crystal  symmetry  method  conventional cell volume (Z = 4) [Å³]
ZnCaNa2F6  Fm-3m  PET-MAD-S 1.6 (machine-learned potential)  582.1